| Crystal | Space group | Functional | C44 [GPa] | Poisson's ratio from the Hill-averaged bulk and shear moduli | Aggregate compressional wave velocity VP [km/s] | Transverse acoustic velocity vT in polycrystalline form [km/s] | θD from elastic constants [K] |
|---|---|---|---|---|---|---|---|
| tetragonal PdPt4Ni3 | I4/mmm, #139 | MACE-MPA-0 (machine-learned potential) | 95.92 | 0.345 | 4.468 | 2.173 | 301.7 |
| SrCuGe3 | I4mm | MACE-MPA-0 (machine-learned potential) | 20.94 | 0.350 | 3.615 | 1.735 | 211.3 |
| cubic MgZrCoIn | F-43m, #216 | DFT-PBEsol | 70.14 | 0.309 | 5.020 | 2.637 | 344.3 |
| hexagonal Ti4InSnC2 | P-6m2, #187 | PET-MAD-S 1.6 (machine-learned potential) | 91.06 | 0.205 | 6.228 | 3.792 | 505.9 |